First-principles data

[DFT-r2SCAN] KPbAlCl6 (P312): r2SCAN gap without the coupling = 4.38 eV
[DFT-r2SCAN] orthorhombic La2Au3Ga (Imm2, #44): mean Bader basin volume (La) = 22.9 Å³, mean Bader basin volume (Au) = 27.8 Å³, mean Bader basin volume (Ga) = 20.1 Å³
[DFT-r2SCAN] Zn0.4Si0.36B0.24O1.48 glass (remark: a learned potential made the glass): static dielectric constant = 6.333
[r2SCAN+rVV10] hexagonal Tc(10-10) on fcc Cu(100), lattice match 3: work of separation = 3.78 J/m², shortest distance across = 2.43 Å, contact potential = 0.0470 eV